Simulation summary

According to HSE06, K$_3$AmSi$_2$O$_7$ (space group Cmcm, No. 63) has a calculated lowest direct bandgap of 3.37 eV.

According to r²SCAN, Pd$_2$PtAl (space group P4/mmm, No. 123) has a basal-plane ρλ of 7.559 10⁻¹⁶ Ω m² and a (ρλ)_c of 10.71 10⁻¹⁶ Ω m².

According to r²SCAN, tetragonal Pb2HfNbO6 (space group #123) (P4/mmm atomic arrangement with 67% mixed pairs) has a D$_{calc}$ of 9.436 g/cm³ and a ⟨d$_{NN}$⟩ of 2.202 Å.

According to r²SCAN, TiNbCr (space group Imma, No. 74) has an ω$_p$ of 2.92 eV, a Fermi velocity v$_F$ (rms) of 2.38 ×10⁵ m/s, a ρ$_{0λ}$ product of 15.4 ×10⁻¹⁶ Ω m², a lowest free-carrier plasma energy of 1.99 eV, a maximum plasma frequency of 3.69 eV and a product of resistivity and electron mean free path along the most favourable axis of 10.8 ×10⁻¹⁶ Ω m².

At the r²SCAN level, Ag$_8$In (space group I4/mmm, No. 139) shows a mean ε2 over 800–2500 nm (interband only, no Drude term) of 27.

According to r²SCAN, MgNiIn$_5$ (space group P4/mmm, No. 123) has a nickel 3d density of states at the Fermi energy per eV per nickel atom of 0.52, an indium 5s density of states at the Fermi energy per eV per indium atom of 0.12 and an indium 5p density of states at the Fermi energy per eV per indium atom of 0.27.

According to r2SCAN+rVV10, SnPt$_2$S$_2$Se$_4$ (space group C2/m, No. 12) has a calculated largest energy gap near the Fermi level of 0.692 eV and a calculated E$_{LUMO}$ − E$_{HOMO}$ of 0.692 eV.

According to HSE06+D3, Cu2HgSnTe2Se2 (space group C2) has a formation enthalpy of -0.26 eV/atom.

At the PBEsol + SOC level, PdPtAuIn (space group Pmmm, No. 47) shows a phonon cutoff energy of 23 meV.

According to PBEsol+DMFT, Zn$_3$Pt$_6$CoNi$_2$ (space group C2/m, No. 12) (keeping the Mg$_3$Pt$_6$CoNi$_2$ lattice) has a largest long-lived d-shell local moment in the paramagnetic state of 1.765 μ_B and a maximum equal-time d-shell moment of 1.961 μ_B.

According to r²SCAN, Sr$_2$Ga$_6$O$_{11}$(031) surface (space group Pnnm, No. 58) (remark: may be polar) has a surface energy of 1.44 J/m^2.

At the RPBE level, Bi$_6$Cu$_3$S$_{10}$I (space group Pnma, No. 62) shows a formation enthalpy of -0.26 eV/atom.

At the SevenNet-l3i5 (machine-learned potential) level, LaCuO3 (space group R-3c) (-3% uniaxial strain along [0001]) shows an energy difference ΔE with respect to the unstrained lattice of 5.753 meV/atom and a tension-positive uniaxial stress of -5.211 GPa.

According to r²SCAN, KSrY(BO$_3$)$_2$ (space group P2$_1$/m, No. 11) has a volume per atom of 13.2 Å^3/atom.

At the r²SCAN level, LaSbO4 (space group C2/c) (at 600 K) shows a κ$_{lat}$ (a axis) of 4.3 W/m-K, a lattice thermal conductivity κ$_l$ in the b direction of 3.1 W/m-K and a LTC along the c-axis of 4.3 W/m-K.

At the r²SCAN level, InAlP2Se8 (space group P222) shows a n$_a$ of 2.276, an index of refraction for b-polarized light of 2.269 and a refractive index n$_c$ (E ∥ c) of 2.212.